Simulation summary

## lithium beryllium selenide Li₂Be₂Se₃ (space group R-3m, #166)
HSE06+D3 results
calculated least direct gap: 4.20 eV
density: 3.81 g/cm³
energy above competing phases: 201 meV/atom

## fluorite-type ScH2 (space group Fm-3m)
DFT (r2SCAN) results
phonon-limited resistivity at 300 K: 15 μΩ cm